[DFT-r2SCAN] TaBaF7 (P21/m): mean atomic volume = 15 Å3/atom